Y2IrSi2 (space group P4/mbm) / r2SCAN / average QTAIM charge of Y 1.56 e / average QTAIM charge of Ir -1.66 e / average QTAIM charge of Si -0.73 e